r2SCAN predicts that W2MoN5 (P63/mmc) has a unit cell volume of 207.7 Å³, a number of formula units Z of 2 and a volume per atom of 12.98 Å³.

r2SCAN gives RhAl₄ (C2/c) a unit cell volume of 956.4 Å³, a number of formula units Z of 12 and a volume per atom of 15.94 Å³.

HSE06 gives Cu₂AlS₃ (Cm) a unit-cell volume (Z = 2) of 221.0 Å³.

r2SCAN predicts that Sr₃AlSbO₇ (I4mm) has a unit cell volume (Z = 2) of 315.1 Å³ and a volume per atom of 13.13 Å³.

r²SCANh gives 2H-CuScO2 (P63/mmc) a unit cell volume (8 atoms) of 101.4 Å³.

PET-OMAD-S (machine-learned potential) gives pyrite-type SnN₂ a cell volume of 131.1 Å³, a number of formula units Z of 4 and a volume per atom of 10.93 Å³.

PBE predicts that Ga₃AsSb₂ (P3m1) has a volume of the unit cell (6 atoms) of 167.6 Å³ and a volume per atom of 27.93 Å³.

r²SCAN+rVV10 predicts that Co₂Si (dicobalt silicide) (P-62m) has a unit cell volume (9 atoms) of 98.83 Å³.